First-principles data

tetragonal iron gallium silicide Fe₆GaSi (P4/mmm, tetragonal) | r2SCAN | real part of the relative permittivity at 633 nm -12 | ε2 at 633 nm 30
hexagonal calcium gallium phosphide CaGa₂P₂ (P6₃/mmc, hexagonal), holes | r²SCAN+SOC (remark: The undoped crystal's own electrons and holes change the coefficient by 10 μV/K or more up to 10¹⁸ per cm³ at 600 K and up to 10¹⁹ at 900 K, and the second set's often at heavier doping and lower temperature too. Those values hang on the gap, and on giving electrons and holes the same relaxation time. r2SCAN usually makes a gap too narrow. HSE06 gives these bands a gap of 0.76 eV) | thermopower S with 1e+18 carriers/cm³ at room temperature 306 μV K⁻¹ | thermopower S with 1e+19 carriers/cm³ at room temperature 131 μV K⁻¹ | thermopower S with 1e+20 carriers/cm³ at room temperature 38 μV K⁻¹
Ba2CaScSb2 (P-4m2) | HSE06 | E_f -0.86 eV per atom
tetragonal lanthanum rhodium gallium germanide La₂Rh₄GaGe₃ (P4̄m2, tetragonal) | r2SCAN | resistivity–mean free path product along the worst axis 43.8 ×10⁻¹⁶ Ω m²
tetragonal YScRuIn intermetallic (P4mm, tetragonal) | r2SCAN | Vzz at the Y nucleus -0.75 ×10²¹ V/m² | EFG asymmetry (Y) 0.00 | Vzz at the Sc nucleus 1.73 ×10²¹ V/m² | EFG asymmetry (Sc) 0.00 | absolute value of eQV_zz/h at the scandium nucleus 9.19 MHz | highest Sc NQR frequency 1.97 MHz
monoclinic cesium gallium arsenide Cs₃GaAs₂ (C2/c, monoclinic) | r2SCAN | effective mass of electrons 0.29 mₑ
Mn2CuGa (Fm-3m), (211) surface | r2SCAN | WF 4.40 eV
orthorhombic sodium vanadium selenide Na₃VSe₄ (Immm, orthorhombic) | r2SCAN (remark: doubtful) | hole conductivity effective mass (directional harmonic mean) 3.982 mₑ
monoclinic Al2 As3 In2 Sb1 (Cm, monoclinic) | HSE06 | E_f -0.41 eV per atom
beta-CaAlF₅ | r2SCAN | average Ca Bader charge 1.71 e | average Al Bader charge 2.64 e | average F Bader charge -0.87 e
CoMnBr4 (C2/m) | r²SCAN+U+rVV10 | effective mass of electrons 16.00 mₑ
rhombohedral In1 S2 Te1 (R3̄m, rhombohedral) | r²SCAN+rVV10 | Vzz at the In nucleus 0.82 ×10²¹ V/m² | EFG asymmetry (In) 0.00 | absolute value of eQV_zz/h at the indium nucleus 15.3 MHz | highest In NQR frequency 2.54 MHz | Vzz at the Te nucleus 84.7 ×10²¹ V/m² | EFG asymmetry (Te) 0.00